{"compound": "β-KSiH3", "method": "HSE06 hybrid DFT", "unit cell volume [Å³]": 328.0, "number of atoms in the cell": 20, "volume per atom [Å³]": 16.40}
{"compound": "Heusler Ni2TiGa", "method": "DFT (PBE)", "unit cell volume (Z = 4) [Å³]": 204.8}
{"compound": "Mn2SeSO8", "space_group": "Amm2", "method": "CHGNet 0.3.0 (machine-learned potential)", "unit cell volume (24 atoms) [Å³]": 318.8, "volume per atom [Å³]": 13.29}
{"compound": "NiSiC", "space_group": "F-43m", "method": "MACE-MPA-0 (machine-learned potential)", "unit cell volume [Å³]": 124.9, "number of atoms in the cell": 12}
{"compound": "CaAl2HfO6", "space_group": "P4/mmm", "method": "MACE-MPA-0+D3(BJ) (machine-learned potential)", "unit cell volume (Z = 1) [Å³]": 97.68}
{"compound": "Sb4Te", "space_group": "P2_1/m", "method": "rev-vdW-DF2", "unit cell volume [Å³]": 312.5, "number of atoms in the cell": 10}
{"compound": "Fe2NiAl3", "space_group": "P4/mmm", "method": "MACE-MPA-0 (machine-learned potential)", "unit cell volume (6 atoms) [Å³]": 70.43}
{"compound": "BeAg2SiC2", "space_group": "P-6m2", "method": "r2SCAN+rVV10", "unit cell volume [Å³]": 76.35, "number of atoms in the cell": 6, "volume per atom [Å³]": 12.73}
{"compound": "TaMo2", "space_group": "I4/mmm", "method": "DFT (PBE)", "unit cell volume [Å³]": 99.18, "number of atoms in the cell": 6}
{"compound": "Ag2As2S3Te3", "space_group": "Cm", "method": "DFT (PBE)", "unit cell volume [Å³]": 615.6, "number of formula units Z": 2, "volume per atom [Å³]": 30.78}
{"compound": "SiGeN2O", "space_group": "P2_1", "method": "r2SCAN meta-GGA", "unit cell volume (10 atoms) [Å³]": 128.4}
{"compound": "Sn5Si9", "space_group": "Imm2", "method": "MACE-MPA-0 (machine-learned potential)", "unit cell volume [Å³]": 701.3, "number of formula units Z": 2}
{"compound": "Tl2CuPu3O12", "space_group": "C2/m", "method": "r2SCAN meta-GGA", "unit cell volume [Å³]": 595.4, "number of atoms in the cell": 36, "volume per atom [Å³]": 16.54}
{"compound": "LaCoPbGeSi", "space_group": "Imm2", "method": "DFT (PBEsol)", "unit cell volume (10 atoms) [Å³]": 200.2}
{"compound": "InGa3PSb3", "space_group": "Amm2", "method": "rSCAN", "unit cell volume [Å³]": 448.0, "number of formula units Z": 2}
{"compound": "Ta2IrAl5", "space_group": "C2/m", "method": "HSE06 hybrid DFT", "unit cell volume [Å³]": 252.3, "number of formula units Z": 2}
{"compound": "Li3Fe2O5", "space_group": "Immm", "method": "r2SCAN meta-GGA", "unit cell volume (20 atoms) [Å³]": 167.6}
{"compound": "CeSm2Ru2", "space_group": "C2/c", "method": "r2SCAN meta-GGA", "unit cell volume [Å³]": 468.0, "number of atoms in the cell": 20}
{"compound": "Ho3RuC4", "space_group": "Immm", "method": "r2SCAN meta-GGA", "unit cell volume [Å³]": 217.1, "number of atoms in the cell": 16}
{"compound": "K2Ca2PAs", "space_group": "P4mm", "method": "r2SCAN meta-GGA", "unit cell volume [Å³]": 194.4, "number of formula units Z": 1, "volume per atom [Å³]": 32.40}
{"compound": "Mn4CoPb2", "space_group": "I4/mcm", "method": "r2SCAN meta-GGA", "unit cell volume (Z = 4) [Å³]": 528.6}
{"compound": "BaAuIn3", "space_group": "Fmm2", "method": "PET-OMAD-S (machine-learned potential)", "unit cell volume [Å³]": 539.9, "number of formula units Z": 4, "volume per atom [Å³]": 27.00}
{"compound": "Rb2CrBr4", "space_group": "P4/mmm", "method": "r2SCAN+rVV10", "unit cell volume [Å³]": 256.9, "number of atoms in the cell": 7, "volume per atom [Å³]": 36.70}
{"compound": "CsNbO3", "space_group": "R3m", "method": "r2SCAN meta-GGA", "unit cell volume (hexagonal axes) [Å³]": 230.8, "number of atoms in the cell": 15}
{"compound": "Ni2AuZn3", "space_group": "P4/mmm", "method": "r2SCAN meta-GGA", "unit cell volume (Z = 1) [Å³]": 77.87}
{"compound": "MnRu5Ga4", "space_group": "P4/mmm", "method": "PET-OMat-S (machine-learned potential)", "unit cell volume (10 atoms) [Å³]": 137.6}
{"compound": "CrZr2O4(AsO4)2", "space_group": "Pbcn", "method": "r2SCAN meta-GGA", "unit cell volume (68 atoms) [Å³]": 1124}
{"compound": "Hf3ZrC2N2", "space_group": "C2/m", "method": "PET-OMat-S (machine-learned potential)", "unit cell volume [Å³]": 195.9, "number of formula units Z": 2}
{"compound": "Ag4S3", "space_group": "I4_1/amd", "method": "r2SCAN+D3(BJ)", "unit cell volume (28 atoms) [Å³]": 663.6}
{"compound": "MgZn2N2", "space_group": "P-3m1", "method": "r2SCAN meta-GGA", "unit cell volume [Å³]": 54.35, "number of formula units Z": 1}
{"compound": "Ag2Sn2SiGeSe8", "space_group": "C2", "method": "MACE-MPA-0 (machine-learned potential)", "unit cell volume [Å³]": 822.1, "number of formula units Z": 2}
{"compound": "K2Mg3Ga3", "space_group": "R3m", "method": "PET-OMat-S (machine-learned potential)", "unit cell volume (hexagonal axes) [Å³]": 575.1, "number of formula units Z": 3}